| formula | symmetry | functional | remark | result |
|---|---|---|---|---|
| Pb2MgWO6 | Cm | r²SCAN+rVV10 | - | magnetic moment per formula unit 0.00 μB |
| VMn2Ga | I4/mmm | PBEsol | doubtful; another spin order may be lower | M_tot 1.94 μB per formula unit |